DFT results

Formula  Space group  Theory  Result
Cs2CuHgCl6  I4/mmm  r²SCAN + SOC  Cu orbital moment for magnetization along the c axis 0.069 Bohr magnetons; m_orb(Cu) for M ∥ b 0.023 Bohr magnetons
Co₂B  I4/mcm, tetragonal  r²SCAN + SOC  m_orb(Co) for M ∥ a 0.044 Bohr magnetons
La₂CrN₃  Immm, orthorhombic  r²SCAN + SOC  μ_orb of Cr (spins ∥ [1 0 −0.01]) -0.014 Bohr magnetons; μ_orb of Cr (spins ∥ [0.11 0 1]) -0.019 Bohr magnetons
La₆FeGe₂  P-62m, hexagonal  r²SCAN + SOC  Fe orbital moment for magnetization along the c axis 0.046 Bohr magnetons